Within DFT-r2SCAN, Li4Si2S3 in P-3m1 is found to have a cell volume of 157.9 Å³ and a number of formula units Z of 1.

Ti2N2O in Cmc21, No. 36 was studied in DFT-PBEsol, where its conventional cell volume (20 atoms) equals 324.7 Å³.